Calculated properties

When SbNO [I2_12_12_1, orthorhombic] is calculated with r²SCAN (remark: doubtful: differences from other cells or methods may come from unequal k-meshes, smearings or other settings), the mean Grüneisen parameter at 300 K is 0.163.